Computed values

[r²SCAN+U with independent particles and r²SCAN+U's gap, at 589 nm] Fe2TiO5 (space group Cmcm): birefringence at 589 nm (if below the direct band gap) = 0.037, refractive index n at 589 nm (below the direct band gap) = 2.56
[r²SCAN+U with independent particles and r²SCAN+U's gap, at 589 nm] Mo4GdNa5O16 (space group No. 88): birefringence at 589 nm (if below the direct band gap) = 0.006, refractive index n at 589 nm (below the direct band gap) = 2.05